DFT results

C₁₆H₁₇BrN₂O₄ [P1̄] by r2SCAN+rVV10 → hole effective mass mh* at 14° from [010] 5.2 m_0, effective mass of holes at an angle of 13° to [101̄] 6.5 m_0, effective mass of holes at 27° to the a-axis 22 m_0
DyY₃V₄O₁₆ [C222] by DFT-r2SCAN → hole effective mass along the b axis 3.5 m_0, hole effective mass along c 3.5 m_0, hole eff. mass (a direction) 7.0 m_0
Ba₂LaPaO₆ [P2₁/c] by DFT-r2SCAN → hole effective mass along the b axis 1.4 m_0, effective mass of holes at 9° to the a-axis 1.5 m_0, hole effective mass at 9° from the normal to the ab plane 2.9 m_0
K₂MgP₂S₆ [P2₁/c] by r2SCAN+rVV10 → hole effective mass at 5 degrees from the direction perpendicular to the bc plane 1.2 m_0, hole effective mass along the b axis 1.4 m_0, hole effective mass at 5° from the c axis 17 m_0
CsMnInCl6 [P312] by r2SCAN+U+rVV10 → ab-plane hole mass 8.7 m_0, hole effective mass along c 28 m_0
NaRuCl₆ [R3̄m] by r2SCAN+rVV10 → ab-plane hole mass 3.5 m_0, hole effective mass along c 3.7 m_0
C₂₄H₁₈CuN₈O₂ [P1̄] by r2SCAN+rVV10 → hole eff. mass (a direction) 14 m_0
C6H7N3OS [P-1] by r2SCAN+rVV10 → hole effective mass mh* at 11° from [010] 1.1 m_0, hole effective mass at 15° from the c axis 6.3 m_0, hole effective mass at 9 degrees from the direction perpendicular to the bc plane 11 m_0
Rb3Ca2NpO6 [C2/m] by DFT-r2SCAN → effective mass of holes at an angle of 10° to [101] 14 m_0, effective mass of holes at an angle of 4° to [101̄] 21 m_0
K₃CuCd₂F₉ [C2/m] by DFT-r2SCAN → hole effective mass along the b axis 1.6 m_0, effective mass of holes at an angle of 19° to [101̄] 4.2 m_0
Mg₂FeV₃O₁₁ [P1̄] by r2SCAN+U → effective mass of holes at an angle of 17° to [11̄0] 9.1 m_0, hole effective mass at 11° from the normal to the ab plane 22 m_0
AgPdAuO₄ [Imma] by DFT-r2SCAN → hole effective mass along the b axis 1.5 m_0, hole eff. mass (a direction) 2.0 m_0, hole effective mass along c 3.5 m_0